Computed values

hexagonal ThRh2Ga [P6_3/mmc] / r2SCAN / Fermi-level DOS including spin-orbit effects: 0.57 per eV per atom
tetragonal Ni11Ge2Te4 [P4mm] / r2SCAN+rVV10 / Fermi-level DOS including spin-orbit effects: 0.51 per eV per atom
Ta2Mn3Ir [R-3m] / r2SCAN / Fermi-level DOS including spin-orbit effects: 0.84 per eV per atom / cohesion energy calculated with SO coupling: 5.50 eV/atom
Sc5Zn2Sn [I4/mcm] / r2SCAN / Fermi-level DOS including spin-orbit effects: 0.46 per eV per atom
tetragonal WFePt2 [P4/mmm] / r2SCAN / Fermi-level DOS including spin-orbit effects: 0.48 per eV per atom / cohesion energy calculated with SO coupling: 5.89 eV/atom
monoclinic Na3TlF7 [Cm] / r2SCAN / Fermi-level DOS including spin-orbit effects: 0.07 per eV per atom
NiAs-type platinum monobismuthide / r2SCAN / Fermi-level DOS including spin-orbit effects: 0.47 per eV per atom
monoclinic Rh4PdPt8 [C2/m] / r2SCAN / Fermi-level DOS including spin-orbit effects: 1.34 per eV per atom
orthorhombic KAgAmTe3 [Cmcm] / r2SCAN+rVV10 / Fermi-level DOS including spin-orbit effects: 0.57 per eV per atom
orthorhombic Sc6Ir5Sn [Immm] / r2SCAN / Fermi-level DOS including spin-orbit effects: 0.41 per eV per atom
tetragonal Pt2CoGa [I4/mmm] / r2SCAN / Fermi-level DOS including spin-orbit effects: 0.25 per eV per atom
rhombohedral YPt3Al9 [R32] / r2SCAN / Fermi-level DOS including spin-orbit effects: 0.14 per eV per atom / cohesion energy calculated with SO coupling: 4.87 eV/atom
Ni3InTe2 [I4/mmm] / r2SCAN / Fermi-level DOS including spin-orbit effects: 0.48 per eV per atom
orthorhombic Y3Au4Si4 [Immm] / r2SCAN / Fermi-level DOS including spin-orbit effects: 0.19 per eV per atom
WFe4Zn [F-43m] / r2SCAN / Fermi-level DOS including spin-orbit effects: 0.57 per eV per atom / cohesion energy calculated with SO coupling: 4.39 eV/atom
orthorhombic Mg2RhIrO8 [Cmmm] / r2SCAN / Fermi-level DOS including spin-orbit effects: 0.07 per eV per atom / cohesion energy calculated with SO coupling: 4.55 eV/atom
Pd2Pt9Sb [P4/mmm] / r2SCAN / Fermi-level DOS including spin-orbit effects: 1.08 per eV per atom
monoclinic Ta2PtSe4S2 [C2/m] / r2SCAN+rVV10 / Fermi-level DOS including spin-orbit effects: 0.13 per eV per atom
W3P [I-42m] / r2SCAN / Fermi-level DOS including spin-orbit effects: 0.58 per eV per atom / cohesion energy calculated with SO coupling: 6.63 eV/atom
tetragonal TiNbSb [I4/mmm] / r2SCAN / Fermi-level DOS including spin-orbit effects: 0.60 per eV per atom
monoclinic Ir2Sn3 [C2/c] / r2SCAN / Fermi-level DOS including spin-orbit effects: 0.34 per eV per atom
orthorhombic ordered Hf0.5Zr0.5AsSe [Imm2] / r2SCAN / Fermi-level DOS including spin-orbit effects: 0.12 per eV per atom
monoclinic Tl4N2Br5 [C2/m] / r2SCAN+rVV10 / Fermi-level DOS including spin-orbit effects: 0.29 per eV per atom
Fe5NiIr4 [P4/mmm] / r2SCAN / Fermi-level DOS including spin-orbit effects: 0.38 per eV per atom / cohesion energy calculated with SO coupling: 5.46 eV/atom
orthorhombic SrAuAl4 [Cmcm] / r2SCAN / Fermi-level DOS including spin-orbit effects: 0.27 per eV per atom
orthorhombic HfTi2O [Cmmm] / r2SCAN / Fermi-level DOS including spin-orbit effects: 0.48 per eV per atom / cohesion energy calculated with SO coupling: 6.09 eV/atom
monoclinic Na2CeSnCl8 [P2/m] / r2SCAN+rVV10 / Fermi-level DOS including spin-orbit effects: 0.16 per eV per atom
hexagonal SnTaS2 [P6_3/mmc] / r2SCAN / Fermi-level DOS including spin-orbit effects: 0.31 per eV per atom
monoclinic Cs3Pb2CeS6 [C2/m] / r2SCAN+rVV10 / Fermi-level DOS including spin-orbit effects: 0.54 per eV per atom
tetragonal TiTaN [P4/mmm] / r2SCAN / Fermi-level DOS including spin-orbit effects: 0.32 per eV per atom / cohesion energy calculated with SO coupling: 6.87 eV/atom
monoclinic Ca2La3Pt2 [C2/m] / r2SCAN / Fermi-level DOS including spin-orbit effects: 0.68 per eV per atom / cohesion energy calculated with SO coupling: 4.45 eV/atom
monoclinic NiRuTe4 [P2_1/c] / r2SCAN / Fermi-level DOS including spin-orbit effects: 0.08 per eV per atom